Simulation summary

PET-OMAD-S (machine-learned potential) run on hafnium oxide (HfO2) [C2/m, monoclinic] finished: volume of the conventional unit cell (18 atoms) = 257.4 Å³
r2SCAN run on Zn2Pt2ScSr [P-3m1, trigonal] finished: volume of the conventional unit cell (6 atoms) = 123.2 Å³, volume per atom = 20.53 Å³